Computed values

Calculations on C32H26P2O4 (P-1, No. 2) with PBEsol+D3(BJ) yield a conventional cell volume (Z = 1) of 577.4 Å³.
Calculations on C10H14O4Pt (P-1) with HSE06+D3(BJ) yield a conventional cell volume (Z = 1) of 270.3 Å³.